Q: What does r2SCAN+rVV10 give for PbIBr in Pnma?
A: The heat capacity C_v at 50 K is 51.3 J/(mol K), the heat capacity C_v at 100 K is 67.2 J/(mol K), the heat capacity C_v at 200 K is 72.9 J/(mol K), the heat capacity C_v at 298 K is 73.8 J/(mol K), the heat capacity C_v at 600 K is 74.7 J/(mol K) and the heat capacity C_v at 1000 K is 74.7 J/(mol K).

Q: What does r2SCAN+rVV10 give for Fr2TcCl6 in Fm-3m?
A: The S_vib at 50 K is 72.9 J/(mol K), the S_vib at 100 K is 158.4 J/(mol K), the S_vib at 200 K is 282.6 J/(mol K), the S_vib at 298 K is 365.4 J/(mol K), the S_vib at 600 K is 517.5 J/(mol K) and the S_vib at 1000 K is 630.9 J/(mol K).

Task: estimate the r²SCAN result for Co₄Zr₄Si₇ in #139.
Answer: energy above the hull (EAH) 10 meV per atom, atomisation energy per atom 5.72 eV/atom, total DOS at the Fermi energy 0.37 per eV per atom, γ_band 12.9 mJ/(mol K²) and ρ 6.33 g/cc

Task: estimate the r²SCAN result for Rh₃MnY₂Ge₄ in #115.
Answer: energy above the hull (EAH) 72 meV per atom, atomisation energy per atom 5.14 eV/atom, total DOS at the Fermi energy 0.50 per eV per atom, γ_band 11.7 mJ/(mol K²) and ρ 7.78 g/cc